orthorhombic Ba₂MgAs₂ [Cmc2₁], praseodymium on the barium site, Wyckoff site 4a, (x, y, z) = (0, 0.04, 0), atomic chemical potentials minimizing the defect formation energy / r2SCAN+rVV10 with HSE06 band edges / formation energy with Fermi level at valence band top (charge +1) -0.80 eV / formation energy with Fermi level at valence band top (charge 0) 0.63 eV
trigonal Hf₂N₂S [P-3m1], interstitial hydrogen, at the defect's most favorable μ limit / r2SCAN with HSE06 band edges / formation energy with Fermi level at valence band top (charge +1) 0.54 eV / formation energy with Fermi level at valence band top (charge -1) 2.93 eV
rutile ZnF2 [P42/mnm], F vacancy, in the growth that favours it most / r2SCAN with HSE06 band edges / formation energy with Fermi level at valence band top (charge +1) -3.37 eV / formation energy with Fermi level at valence band top (charge 0) 1.87 eV / formation energy with Fermi level at valence band top (charge -1) 6.35 eV
orthorhombic Mg₅(BO₃)₃F [Pnma], interstitial hydrogen, at the defect's most favorable μ limit / r2SCAN with HSE06 band edges / formation energy with Fermi level at valence band top (charge +1) -1.37 eV / formation energy with Fermi level at valence band top (charge -1) 6.86 eV
paralaurionite (Pb(OH)Cl), chlorine vacancy, at the defect's most favorable μ limit / r2SCAN+rVV10 with HSE06 band edges / formation energy with Fermi level at valence band top (charge +1) -1.35 eV / formation energy with Fermi level at valence band top (charge 0) 1.50 eV / formation energy with Fermi level at valence band top (charge -1) 5.04 eV
wurtzite GaN [P63mc], Na on Ga's site, in the growth that favours it most / r2SCAN with HSE06 band edges (remark: further charges may be stable) / formation energy with Fermi level at valence band top (charge -1) 5.97 eV / formation energy with Fermi level at valence band top (charge -2) 7.46 eV
trigonal Ge₃N₄ [P31c], germanium-on-nitrogen antisite defect, Wyckoff 6c, x = 0.0, y = 0.68, z = 0.04, at equilibrium with the competing phases the host would decompose into / r2SCAN with HSE06 band edges (remark: further charges may be stable) / formation energy with Fermi level at valence band top (charge +1) 2.52 eV / formation energy with Fermi level at valence band top (charge 0) 5.14 eV / formation energy with Fermi level at valence band top (charge -1) 6.75 eV
tetragonal Sr₂CuGaO₃S [P4/nmm], oxygen-on-sulfur antisite defect, at the defect's most favorable μ limit / r2SCAN with HSE06 band edges / formation energy with Fermi level at valence band top (charge 0) 1.10 eV / formation energy with Fermi level at valence band top (charge -1) 2.74 eV / formation energy with Fermi level at valence band top (charge -2) 4.06 eV